Computed values

compound & symmetry & theory & remark & result \\
\hline
Tb$_8$CoGa$_3$ & P6$_3$mc & r2SCAN & - & unit cell volume 601.7 Å³; number of atoms in the cell 24 \\
RbMgBr$_3$ & P6$_3$/mmc & r2SCAN+rVV10 & - & cell volume V (Z = 2) 303.9 Å³ \\
YSi2 & Fm-3m & LDA & - & unit cell volume 269.2 Å³; number of formula units Z 4; volume per atom 22.43 Å³ \\
Hf$_5$C$_2$N$_3$ & R$\bar{3}$m & SevenNet-l3i5 (machine-learned potential) & - & cell volume (hexagonal axes) 361.5 Å³; number of formula units Z 3 \\
CsMg$_2$V$_3$O$_{10}$ & P4/mmm & PBE+U & - & cell volume V (16 atoms) 205.3 Å³; volume per atom 12.83 Å³ \\
Ca2FeRuB2 & P-4m2 & r2SCAN+rVV10 & - & cell volume 112.6 Å³; number of formula units Z 1; volume per atom 18.77 Å³ \\
Fe$_4$CoIr & C2/m & r2SCAN & - & unit cell volume 147.6 Å³; number of formula units Z 2 \\
Ni$_4$Cu$_3$Al & I4/mmm & SevenNet-0 (machine-learned potential) & - & unit cell volume (Z = 2) 182.3 Å³ \\
ordered Hf$_{0.5}$Zr$_{0.5}$O$_2$ & Pc & PET-MAD-S 1.6 (machine-learned potential) & - & unit cell volume (12 atoms) 140.3 Å³ \\
Pt$_7$Sb & Fm$\bar{3}$m & HSE06 & - & unit-cell volume (32 atoms) 503.8 Å³ \\
KAgSe & P4/nmm & r2SCAN & - & volume of the conventional unit cell (6 atoms) 156.3 Å³ \\
ScSbF8 & C2/m & r2SCAN & - & conventional cell volume 692.0 Å³; number of formula units Z 4 \\
Y$_4$PtSn$_8$ & Pmm2 & r2SCAN & - & volume of the unit cell (13 atoms) 333.3 Å³; volume per atom 25.64 Å³ \\
Pd$_9$MgZn$_2$ & P$\bar{3}$m1 & r2SCAN & - & cell volume V 176.8 Å³; number of formula units Z 1 \\
LaTi2BiO6 & R32 & r2SCAN & - & cell volume (hexagonal axes) 365.8 Å³; number of atoms in the cell 30 \\
pyrochlore gadolinium hafnate & - & r2SCAN & - & unit cell volume 1169 Å³; number of formula units Z 8 \\
Zr2TaCo2Si3 & Cmc21 & PET-OMat-S (machine-learned potential) & - & volume of the unit cell (Z = 4) 478.7 Å³ \\
IrMoO5 & Amm2 & r2SCAN & - & unit cell volume (14 atoms) 182.8 Å³ \\
BaAl$_2$HfO$_6$ & P4/mmm & r2SCAN & - & unit cell volume (10 atoms) 104.2 Å³ \\
double perovskite Ba$_2$YSbO$_6$ & - & r2SCAN & - & cell volume V 600.0 Å³; number of atoms in the cell 40; volume per atom 15.00 Å³ \\
YWAs3 & P21/m & SCAN+rVV10 & - & volume of the conventional unit cell 296.0 Å³; number of formula units Z 2 \\
Co2Ni2AlSn & Pmc21 & PBEsol & - & unit cell volume 147.3 Å³; number of atoms in the cell 12 \\
ordered Ta$_2$Se$_{0.5}$S$_{0.5}$ & P4mm & PBEsol & - & conventional cell volume (6 atoms) 104.4 Å³; volume per atom 17.40 Å³ \\
ordered Cd$_{0.2}$Mg$_{0.8}$O & I$\bar{4}$m2 & r2SCAN & - & unit cell volume 253.1 Å³; number of atoms in the cell 20; volume per atom 12.65 Å³ \\
Ru$_2$CoAl$_3$ & P$\bar{3}$m1 & rSCAN & - & unit cell volume 75.86 Å³; number of formula units Z 1 \\
CsAsS$_2$ & C2/c & r2SCAN+rVV10 & - & unit cell volume 539.7 Å³; number of atoms in the cell 16; volume per atom 33.73 Å³ \\
SiSSe & P3m1 & optB88-vdW & - & volume of the conventional unit cell (Z = 1) 61.08 Å³ \\
fcc Ar & Fm-3m & r2SCAN+D3(BJ) & doubtful & conventional cell volume 148.6 Å³; number of atoms in the cell 4 \\
Mg$_2$ZnY$_2$Mn & I4mm & PBEsol & - & unit cell volume (Z = 4) 518.9 Å³ \\
HfRh4In2Si & P4/mmm & HSEsol+SOC & - & unit cell volume (Z = 1) 121.3 Å³; volume per atom 15.16 Å³ \\
LiPtIn$_2$ & Fm$\bar{3}$m & PET-MAD-S 1.6 (machine-learned potential) & - & volume of the conventional unit cell 279.8 Å³; number of atoms in the cell 16 \\
NbCl & P63/m & r2SCAN+rVV10 & - & volume of the unit cell 273.0 Å³; number of atoms in the cell 12; volume per atom 22.75 Å³ \\